DFT results

In3Pt4PdBa2 (space group P-4m2, tetragonal) was studied in DFT-r2SCAN, where its energy above hull (E_hull) equals 88 meV per atom, its E_coh equals 4.50 eV atom⁻¹, its density of states at the Fermi level equals 0.46 per eV per atom, its bare Sommerfeld coefficient equals 10.8 mJ/(mol K²), its D_calc equals 10.61 g/cm^3 and its spin-orbit-corrected formation energy per atom equals -0.654 eV atom⁻¹.
Within PBEsol+DMFT, a (001)-oriented surface of NiVGe (space group P2_1/m, monoclinic) (6.7 Å film) is found to have an electronic specific heat coefficient C_el/T of 7.296 mJ/(mol K²).
NbNiSe2 (space group P21/c) was studied in r2SCAN+rVV10, where its energy above hull (E_hull) equals 64 meV per atom, its E_coh equals 4.99 eV atom⁻¹, its density of states at the Fermi level equals 0.29 per eV per atom, its bare Sommerfeld coefficient equals 2.68 mJ/(mol K²) and its D_calc equals 6.63 g/cm^3.
Within DFT-r2SCAN, BaIrPdGa2 (space group P4/nmm) is found to have an energy above hull (E_hull) of 75 meV per atom, an E_coh of 4.41 eV atom⁻¹, a density of states at the Fermi level of 0.53 per eV per atom, a bare Sommerfeld coefficient of 6.30 mJ/(mol K²), a D_calc of 9.28 g/cm^3 and a spin-orbit-corrected formation energy per atom of -0.606 eV atom⁻¹.
Sc2SiSb (space group Cmcm) was studied in DFT-r2SCAN, where its energy above hull (E_hull) equals 96 meV per atom, its E_coh equals 4.72 eV atom⁻¹, its density of states at the Fermi level equals 0.30 per eV per atom, its bare Sommerfeld coefficient equals 2.88 mJ/(mol K²), its D_calc equals 4.59 g/cm^3 and its spin-orbit-corrected formation energy per atom equals -0.900 eV atom⁻¹.
CuPt6Rh5 (space group Immm, orthorhombic) was studied in DFT-r2SCAN, where its energy above hull (E_hull) equals 23 meV per atom, its E_coh equals 5.47 eV atom⁻¹, its density of states at the Fermi level equals 1.33 per eV per atom, its bare Sommerfeld coefficient equals 37.6 mJ/(mol K²), its D_calc equals 16.79 g/cm^3 and its spin-orbit-corrected formation energy per atom equals -0.046 eV atom⁻¹.
CaPdSn4 (space group P21/m) was studied in DFT-r2SCAN, where its energy above hull (E_hull) equals 86 meV per atom, its E_coh equals 3.58 eV atom⁻¹, its density of states at the Fermi level equals 0.43 per eV per atom, its bare Sommerfeld coefficient equals 6.12 mJ/(mol K²), its D_calc equals 6.88 g/cm^3 and its spin-orbit-corrected formation energy per atom equals -0.369 eV atom⁻¹.
Within DFT-r2SCAN, Ba2ZrTiN4 (space group P4mm) is found to have a C_V,m at 50 K of 38.4 J/(mol K), a C_V,m at 100 K of 80.8 J/(mol K), a C_V,m at 200 K of 134.4 J/(mol K), a C_V,m at 298 K of 160.8 J/(mol K), a C_V,m at 600 K of 188.0 J/(mol K) and a C_V,m at 1000 K of 195.2 J/(mol K).
Within r2SCAN+rVV10, quasi-harmonic to first order, at constant pressure, with the electrons' part, if any, ScCuTe2 (space group P3m1, trigonal) is found to have a constant-pressure heat capacity C_p at 300 K computed with the r2SCAN functional of 97.6 J/(mol K).
CuIr2Ta (space group I4/mmm, tetragonal) was studied in DFT-r2SCAN, where its energy above hull (E_hull) equals 44 meV per atom, its E_coh equals 7.02 eV atom⁻¹, its density of states at the Fermi level equals 0.47 per eV per atom, its bare Sommerfeld coefficient equals 4.48 mJ/(mol K²), its D_calc equals 18.07 g/cm^3 and its spin-orbit-corrected formation energy per atom equals -0.500 eV atom⁻¹.
Within r2SCAN+U, NaCaMn2H2P3O12 (space group C2/c, monoclinic) is found to have a C_V,m at 50 K of 52 J/(mol K), a C_V,m at 100 K of 145 J/(mol K), a C_V,m at 200 K of 262 J/(mol K), a C_V,m at 298 K of 332 J/(mol K), a C_V,m at 600 K of 437 J/(mol K) and a C_V,m at 1000 K of 483 J/(mol K).
a-Si60N40 (density 2.742 g/cm³) was studied in r2SCAN+rVV10 (remark: a learned potential made the glass), where its vibrational entropy S_vib at 300 K equals 1.56 k_B per atom and its ZPVE equals 93.1 meV per atom.
Within DFT-PBEsol, B4AsP3 (space group P-43m, cubic) is found to have an average linear CTE at 300 K of 3.155 ppm/K, a mean Gruneisen parameter ⟨γ⟩ (300 K) of 0.727, a C_p at 300 K of 122.72 J/(mol K), an entropy at 298.15 K of 90.80 J/(mol K) and an optical anisotropy Δn (n_e − n_o) of 0.000.
Within DFT-r2SCAN, Ga3RuY10 (space group P6_3/mmc, hexagonal) is found to have an energy above hull (E_hull) of 39 meV per atom, an E_coh of 4.40 eV atom⁻¹, a density of states at the Fermi level of 0.84 per eV per atom, a bare Sommerfeld coefficient of 27.7 mJ/(mol K²) and a D_calc of 5.27 g/cm^3.
Within DFT-r2SCAN, ZrMn2S4 (space group P4_122, tetragonal) is found to have a C_V,m at 50 K of 42.0 J/(mol K), a C_V,m at 100 K of 96.6 J/(mol K), a C_V,m at 200 K of 144.9 J/(mol K), a C_V,m at 298 K of 160.3 J/(mol K), a C_V,m at 600 K of 170.8 J/(mol K) and a C_V,m at 1000 K of 172.9 J/(mol K).
Within DFT-r2SCAN, SnLi2TeO6 (space group Pnn2, orthorhombic) is found to have a S_vib at 50 K of 8 J/(mol K), a S_vib at 100 K of 35 J/(mol K), a S_vib at 200 K of 105 J/(mol K), a S_vib at 298 K of 169 J/(mol K), a S_vib at 600 K of 315 J/(mol K) and a S_vib at 1000 K of 436 J/(mol K).
Within DFT-r2SCAN, K2Cu3US5 (space group Cmcm) is found to have an energy above hull (E_hull) of 0.0 meV per atom, an E_coh of 4.22 eV atom⁻¹, a density of states at the Fermi level of 0.30 per eV per atom, a bare Sommerfeld coefficient of 7.7 mJ/(mol K²), a D_calc of 4.58 g/cm^3 and a spin-orbit-corrected formation energy per atom of -1.168 eV atom⁻¹.
CrZr5Sb2 (space group I4/mcm, tetragonal) was studied in DFT-r2SCAN, where its energy above hull (E_hull) equals 33 meV per atom, its E_coh equals 5.16 eV atom⁻¹, its density of states at the Fermi level equals 0.75 per eV per atom, its bare Sommerfeld coefficient equals 14.16 mJ/(mol K²), its D_calc equals 7.21 g/cm^3 and its spin-orbit-corrected formation energy per atom equals -0.535 eV atom⁻¹.
Rh4HfMgSc2 (space group R-3m, rhombohedral) was studied in DFT-r2SCAN, where its energy above hull (E_hull) equals 8 meV per atom, its E_coh equals 5.72 eV atom⁻¹, its density of states at the Fermi level equals 0.23 per eV per atom, its bare Sommerfeld coefficient equals 4.40 mJ/(mol K²), its D_calc equals 8.99 g/cm^3 and its spin-orbit-corrected formation energy per atom equals -0.982 eV atom⁻¹.
Within DFT-r2SCAN, Ir2MgSc2 (space group Immm, orthorhombic) is found to have an energy above hull (E_hull) of 92 meV per atom, an E_coh of 5.61 eV atom⁻¹, a density of states at the Fermi level of 0.51 per eV per atom, a bare Sommerfeld coefficient of 6.05 mJ/(mol K²), a D_calc of 9.08 g/cm^3 and a spin-orbit-corrected formation energy per atom of -0.797 eV atom⁻¹.
InNiMg2Ba (space group P4/mmm, tetragonal) was studied in DFT-r2SCAN, where its energy above hull (E_hull) equals 101 meV per atom, its E_coh equals 2.72 eV atom⁻¹, its density of states at the Fermi level equals 0.33 per eV per atom, its bare Sommerfeld coefficient equals 3.85 mJ/(mol K²) and its D_calc equals 4.66 g/cm^3.
ZnPd4CaSb2 (space group R-3m, rhombohedral) was studied in DFT-r2SCAN, where its energy above hull (E_hull) equals 106 meV per atom, its E_coh equals 3.73 eV atom⁻¹, its density of states at the Fermi level equals 0.43 per eV per atom, its bare Sommerfeld coefficient equals 8.08 mJ/(mol K²), its D_calc equals 8.39 g/cm^3 and its spin-orbit-corrected formation energy per atom equals -0.594 eV atom⁻¹.
Au10Pd2Sr (space group Fmmm, orthorhombic) was studied in DFT-r2SCAN, where its energy above hull (E_hull) equals 26 meV per atom, its E_coh equals 3.65 eV atom⁻¹, its density of states at the Fermi level equals 0.29 per eV per atom, its bare Sommerfeld coefficient equals 9.0 mJ/(mol K²), its D_calc equals 15.33 g/cm^3 and its spin-orbit-corrected formation energy per atom equals -0.250 eV atom⁻¹.
PtRhCrV (space group I-4m2, tetragonal) was studied in DFT-r2SCAN, where its energy above hull (E_hull) equals 37 meV per atom, its E_coh equals 5.24 eV atom⁻¹, its density of states at the Fermi level equals 0.77 per eV per atom, its bare Sommerfeld coefficient equals 7.28 mJ/(mol K²), its D_calc equals 11.96 g/cm^3 and its spin-orbit-corrected formation energy per atom equals -0.421 eV atom⁻¹.
SnAl3Au4 (space group Pmm2, orthorhombic) was studied in DFT-r2SCAN, where its energy above hull (E_hull) equals 102 meV per atom, its E_coh equals 3.70 eV atom⁻¹, its density of states at the Fermi level equals 0.27 per eV per atom, its bare Sommerfeld coefficient equals 5.04 mJ/(mol K²), its D_calc equals 11.27 g/cm^3 and its spin-orbit-corrected formation energy per atom equals -0.260 eV atom⁻¹.
Ni6Cu5Si (space group Cmmm) was studied in DFT-r2SCAN, where its energy above hull (E_hull) equals 57 meV per atom, its E_coh equals 4.43 eV atom⁻¹, its density of states at the Fermi level equals 0.29 per eV per atom, its bare Sommerfeld coefficient equals 8.3 mJ/(mol K²) and its D_calc equals 8.92 g/cm^3.
Within DFT-r2SCAN, SrMg4Ag2 (space group P42/mnm) is found to have an energy above hull (E_hull) of 0.0 meV per atom, an E_coh of 2.25 eV atom⁻¹, a density of states at the Fermi level of 0.41 per eV per atom, a bare Sommerfeld coefficient of 6.72 mJ/(mol K²) and a D_calc of 3.99 g/cm^3.
Within r2SCAN+rVV10, amorphous Ge50Si11S39 (remark: a learned potential made the glass) is found to have a vibrational entropy S_vib at 300 K of 3.72 k_B per atom and a ZPVE of 40.8 meV per atom.
Au5Ba2Ge (space group Imm2, orthorhombic) was studied in DFT-r2SCAN, where its energy above hull (E_hull) equals 80 meV per atom, its E_coh equals 3.72 eV atom⁻¹, its density of states at the Fermi level equals 0.34 per eV per atom, its bare Sommerfeld coefficient equals 6.32 mJ/(mol K²), its D_calc equals 10.06 g/cm^3 and its spin-orbit-corrected formation energy per atom equals -0.585 eV atom⁻¹.
Within DFT-r2SCAN, Al4NiSrSi2 (space group P4/mmm, tetragonal) is found to have an energy above hull (E_hull) of 6 meV per atom, an E_coh of 4.19 eV atom⁻¹, a density of states at the Fermi level of 0.21 per eV per atom, a bare Sommerfeld coefficient of 4.00 mJ/(mol K²) and a D_calc of 3.65 g/cm^3.
Within PBEsol+DMFT, Fe2ZrYCGe2 (space group Cm, monoclinic) is found to have an electronic specific heat coefficient C_el/T of 11.074 mJ/(mol K²).
ZrTi4N4 (space group I4/m, tetragonal) (on the lattice of Hf4ZrN4) was studied in PBEsol+DMFT, where its electronic specific heat coefficient C_el/T equals 14.931 mJ/(mol K²).